Formula; Symmetry; System; Functional; Computed min. direct gap [eV]
KRbAg2O4; Amm2; P = 5 GPa; r2SCAN0; 3.844